With r²SCAN+D3(BJ), we obtain for Sb₃AsS₂Se₄ (space group #8) a cell volume (20 atoms) of 510.6 Å³.

Calculations on CrGeO4 (space group Pmn21) with r²SCAN+U yield a unit-cell volume (Z = 2) of 112.9 Å³.

With r2SCAN, we obtain for HfVSi (space group I4/mmm) a cell volume (12 atoms) of 191.0 Å³.

Calculations on NaCl-type RbBr with PBE yield a conventional cell volume (Z = 4) of 345.7 Å³.

With r2SCAN, we obtain for TiV₂Mn (space group #71) a cell volume (Z = 2) of 105.4 Å³ and a volume per atom of 13.18 Å³.

With r²SCAN+rVV10, we obtain for Cu₃As₂ (space group #12) a volume of the unit cell (Z = 8) of 642.4 Å³.

Calculations on Hf₃VFe₄ (space group #123) with r2SCAN (remark: doubtful) yield a unit cell volume (Z = 1) of 120.2 Å³ and a volume per atom of 15.02 Å³.

With MACE-MPA-0 (machine-learned potential), we obtain for Sn₂Ge₃S₂Se₃ (space group #160) a unit cell volume (hexagonal axes) of 735.1 Å³, a number of atoms in the cell of 30 and a volume per atom of 24.50 Å³.